Computed values

AgIn₃P₂Te₂ (#115) | r²SCAN+rVV10 and r²SCAN | Fröhlich polaron constant α of conduction electrons 0.094 | polaron binding energy for electrons 2.9 meV | polaron mass for electrons 0.053 m_e | Frohlich coupling strength for holes 0.269 | binding energy of the hole polaron 8.2 meV
Cs2Al2O(PO4)2 (P-1) | r²SCAN | Fröhlich polaron constant α of conduction electrons 3.80 | polaron binding energy for electrons 146 meV | polaron mass for electrons 1.1 m_e | Frohlich coupling strength for holes 16.8 | mean longitudinal optical phonon energy 36 meV
wurtzite AlP (P63mc) | r²SCAN | Fröhlich polaron constant α of conduction electrons 0.306 | polaron binding energy for electrons 19 meV | polaron mass for electrons 0.35 m_e | Frohlich coupling strength for holes 0.411 | binding energy of the hole polaron 25 meV | hole polaron effective mass 1.0 m_e
Ga₅P₃Se₂S (#25) | r²SCAN | Fröhlich polaron constant α of conduction electrons 0.343 | polaron binding energy for electrons 12 meV | polaron mass for electrons 0.25 m_e | Frohlich coupling strength for holes 0.784 | binding energy of the hole polaron 28 meV | hole polaron effective mass 1.2 m_e
CdSO₄·H₂O (#14) | r²SCAN | Fröhlich polaron constant α of conduction electrons 3.21 | polaron binding energy for electrons 155 meV | polaron mass for electrons 1.0 m_e | Frohlich coupling strength for holes 7.03 | mean longitudinal optical phonon energy 46 meV
BaSr₂As₄ (#43) | r²SCAN+rVV10 and r²SCAN | Fröhlich polaron constant α of conduction electrons 0.869 | polaron binding energy for electrons 17 meV | polaron mass for electrons 0.59 m_e | mean longitudinal optical phonon energy 19 meV
CuAuS (#63) | r²SCAN | Fröhlich polaron constant α of conduction electrons 0.324 | polaron binding energy for electrons 5.0 meV | polaron mass for electrons 0.30 m_e | Frohlich coupling strength for holes 0.673 | binding energy of the hole polaron 11 meV | hole polaron effective mass 1.3 m_e
AgBS2 (I-42d) | r²SCAN | Fröhlich polaron constant α of conduction electrons 0.412 | polaron binding energy for electrons 18 meV | polaron mass for electrons 0.40 m_e | mean longitudinal optical phonon energy 43 meV
PtTiO₄ (#109) | r²SCAN | Fröhlich polaron constant α of conduction electrons 1.46 | polaron binding energy for electrons 86 meV | polaron mass for electrons 1.3 m_e | Frohlich coupling strength for holes 1.77 | binding energy of the hole polaron 105 meV | hole polaron effective mass 2.1 m_e
BiGaO2S (P4mm) | r²SCAN | Fröhlich polaron constant α of conduction electrons 1.14 | polaron binding energy for electrons 57 meV | polaron mass for electrons 0.39 m_e | Frohlich coupling strength for holes 1.94 | binding energy of the hole polaron 98 meV | hole polaron effective mass 1.2 m_e
CdZn₃Se₄ (#38) | r²SCAN+rVV10 and r²SCAN | Fröhlich polaron constant α of conduction electrons 0.375 | polaron binding energy for electrons 11 meV | polaron mass for electrons 0.12 m_e | Frohlich coupling strength for holes 0.800 | binding energy of the hole polaron 24 meV | mean longitudinal optical phonon energy 29 meV
Ba₂HfSe₂S₂ (#139) | r²SCAN+rVV10 and r²SCAN | Fröhlich polaron constant α of conduction electrons 1.51 | polaron binding energy for electrons 44 meV | polaron mass for electrons 0.46 m_e | mean longitudinal optical phonon energy 29 meV
BaGa₂As₂O₇ (#155) | r²SCAN | Fröhlich polaron constant α of conduction electrons 7.03 | mean longitudinal optical phonon energy 37 meV
CaZn2Si2O7·H2O (Aea2) | r²SCAN | Fröhlich polaron constant α of conduction electrons 2.36 | polaron binding energy for electrons 146 meV | polaron mass for electrons 0.72 m_e | mean longitudinal optical phonon energy 60 meV
PbB₂O₃F₂ (#157) | r²SCAN | Fröhlich polaron constant α of conduction electrons 4.23 | polaron binding energy for electrons 225 meV | polaron mass for electrons 2.9 m_e | mean longitudinal optical phonon energy 50 meV
norbergite (Mg₃SiO₄F₂) | r²SCAN | Fröhlich polaron constant α of conduction electrons 2.25 | polaron binding energy for electrons 183 meV | polaron mass for electrons 0.71 m_e | Frohlich coupling strength for holes 6.26 | mean longitudinal optical phonon energy 79 meV